r2SCAN with HSE06 band edges predicts that a H_i center in monoclinic TaLi5O5 (#12) (at the chemical potential limit most favorable to the defect) has a formation energy (charge +1, Fermi level at VBM) of -1.90 eV and a formation energy (charge -1, Fermi level at VBM) of 4.46 eV. r2SCAN+rVV10 predicts that tetragonal Bi2LaLi (#129) has a bulk modulus of 45 GPa. r²SCAN gives the (2 0 1) monoclinic ScSe2 surface (#12) (terminated by Se over Se and Sc) a mean tensile surface stress (τ_11 + τ_22)/2 of 0.4 N/m. HSE gives C on Si's site next to a vacancy of Ge in zinc-blende SiGe (F-43m) (an ordered alloy) (remark: C_Si–v_Ge(-1) can rearrange into a lower defect; C_Si–v_Ge(-2) can rearrange into a lower defect) a (2-/-) charge transition level above the VBM of 0.83 eV and a (2-/-) charge transition level below the CBM of 0.26 eV. r2SCAN with HSE06 band edges gives Hf vacancy in Hf2N2S (Immm) (in the growth that favours it most) a formation energy for E_F in the middle of the band gap of 4.67 eV. r2SCAN+U+rVV10 predicts that rhombohedral Cu4Ca3CsCl12 (#155) has a resistivity–mean free path product along the worst axis of 675 ×10⁻¹⁶ Ω m² and a degree of transport spin polarisation of -100 %. r2SCAN+U predicts that CaVP2O7 (P21/c) has a heat of formation of -2.77 eV/atom. r²SCAN gives the (10-11) hexagonal Y10Ge3Sb3 surface (#189) (terminated by 2 Y over Ge) a work function φ of 2.90 eV. GGA-PBEsol gives a P_N center (6-fold site) in monoclinic strontium mononitride (#12) (substituted fraction x = 1/16) a N(E) within ~0.4 eV of E_F of 0.491 states/eV per atom. r²SCAN predicts that trigonal PdCs2F6 (#164) has a minimum optical phonon frequency ω_min at the Γ point (imaginary modes negative) of 57.64 cm^-1, a relative permittivity ε_r (electronic contribution, averaged over directions) of 2.538, a direction-averaged n(0) of 1.593 and a birefringence (n_e − n_o) of -0.035. r²SCAN predicts that rhombohedral Zn5Cd2O7 (#160) has a minimum optical phonon frequency ω_min at the Γ point (imaginary modes negative) of 24.45 cm^-1. r²SCAN gives tetragonal BiPd9Mg2 (#123) an avg. Bader charge (Mg) of 1.62 e, an avg. Bader charge (Pd) of -0.44 e and an avg. Bader charge (Bi) of 0.72 e. r2SCANh predicts that PbZn11Mo12O48 (C2) has an average volume per atom of 11.1 Å³ per atom. r2SCAN+U gives a V_O[0] center in rhombohedral Sr6YCrB6O18 (#148) (18f position, fractional coordinates 0.04, 0.16, 0.39, oxygen-rich environment) a formation energy E_f of 6.29 eV. r²SCAN predicts that monoclinic manganese(II) oxide (#8) (at 8 GPa) has a cell length a of 5.378 Å, a lattice parameter b of 3.368 Å, a unit cell dimension c of 8.269 Å, a calculated density of 4.880 g/cm^3, a mean nearest-neighbour distance of 1.988 Å and a shortest O nearest-neighbour distance of 1.985 Å. When MnO (Fm-3m) at ambient pressure is measured, the density is 5.37 g/cm³ (296 K). HSE predicts that the (1 1 0) half-Heusler SnCoTa surface (t_film = 8.3 Å) has a surface ionization potential of 4.54 eV. HSE predicts that the Sc_Ga–V_N pair in wurtzite gallium nitride (#186) (remark: another spin is within 0.1 eV) has a defect magnetic moment μ in the q = -1 state of 2 μ_B. r²SCAN predicts that monoclinic La4C2N5 (#12) has a nitrogen 2p occupation number per atom of 3.8 and a nitrogen 2p band centre (filled states only, Fermi level at zero) of -4.20 eV. r²SCAN predicts that orthorhombic Au2PtY (#63) has an avg. Bader charge (Y) of 1.90 e, an avg. Bader charge (Pt) of -0.75 e and an avg. Bader charge (Au) of -0.57 e. r²SCAN gives monoclinic Sn2RhY2 (#12) an yttrium 4d occupation number per atom of 2.0, an yttrium 4d band centre (filled states only, Fermi level at zero) of -2.15 eV, a rhodium 4d occupation number per atom of 8.4, a rhodium 4d band centre (filled states only, Fermi level at zero) of -2.40 eV, a tin 5s occupation number per atom of 1.3 and a tin 5s band centre (filled states only, Fermi level at zero) of -7.83 eV. r2SCAN+D3(BJ)-ATM gives monoclinic AlBiTe3 (#11) an average volume per atom of 37.0 Å³ per atom. r²SCAN predicts that the (112) surface of Ho2Al (Pnma) has a work function φ of 3.35 eV. r2SCAN+rVV10 gives Ag2Ga2Te3Se (C2) (at 300 K) a lattice thermal conductivity along the a axis within a single 100 nm grain of 0.76 W/mK, a lattice thermal conductivity along the b axis within a single 100 nm grain of 0.79 W/mK and a lattice thermal conductivity along the c axis within a single 100 nm grain of 0.78 W/mK. OFR2 predicts that monoclinic Ta2Se (#12) has a N(E) within ~0.4 eV of E_F of 0.510 states/eV per atom.